First-principles data

| compound | symmetry | case | theory | alloy formation energy relative to the end members [meV per atom] | mixing enthalpy interaction parameter [eV per shared site] | crystal density [g/cm3] | excess volume relative to Vegard's law [%] |
|---|---|---|---|---|---|---|---|
| Pb0.486Sr0.514Te | Fm-3m | random alloy | r2SCAN+rVV10 | 15.4 | 0.124 | 6.34 | 0.5 |
| TaFe0.25Ru0.75P | Pnma | random alloy | r2SCAN | 12.9 | 0.207 | 12.28 | 0.3 |